Computed values

Formula; Space group; Theory; Result
Ce₂GeCl₂; P3̄m1; r2SCAN+rVV10; effective mass of holes in the a–b plane 26 m0
Na₃DyTm₂Te₆; C2/m; r2SCAN+rVV10; "hole effective mass along b 0.36 m0; a-axis hole mass mh,a 0.36 m0; effective mass of holes along c* 2.5 m0"
CsAl(SeO₄)₂; P3̄; DFT (r2SCAN); "effective mass of holes in the a–b plane 5.8 m0; m*h,∥c 3.5 m0"
KNiFe2Br8; P1; r2SCAN+U+rVV10; "mh* along [11̄0] 3.3 m0; effective hole mass 2° away from the [110] direction 32 m0"
LuPO₄; I4₁/a; DFT (r2SCAN); "effective mass of holes in the a–b plane 6.0 m0; m*h,∥c 7.3 m0"
V₉Se₈; P1; DFT (r2SCAN); "effective mass of holes at 36° to the ab-plane normal 1.5 m0; hole effective mass at 49 degrees from the direction perpendicular to the bc plane 4.5 m0; m* of holes at 32° from the a-axis 16 m0"
Na3In2RhO6; C2/m; DFT (r2SCAN); "m* of holes at 4° from the a-axis 3.8 m0; hole effective mass along b 6.3 m0; effective mass of holes at 4° to the ab-plane normal 11 m0"
CsScVF₆; Imma; r2SCAN+U; "a-axis hole mass mh,a 2.4 m0; m*h,∥c 23 m0; hole effective mass along b 44 m0"
Cs₂SbF₅; Cmcm; DFT (r2SCAN); "m*h,∥c 8.3 m0; hole effective mass along b 23 m0; a-axis hole mass mh,a 35 m0"
CsY₂InS₄; P6̄m2; r2SCAN+rVV10; "effective mass of holes in the a–b plane 1.8 m0; m*h,∥c 0.58 m0"
Ba₃SrOs₂O₉; P3̄m1; DFT (r2SCAN); "effective mass of holes in the a–b plane 2.0 m0; m*h,∥c 5.9 m0"
LuTiO3; Pnma; r2SCAN+U; "m*h,∥c 4.8 m0; hole effective mass along b 7.0 m0; a-axis hole mass mh,a 7.2 m0"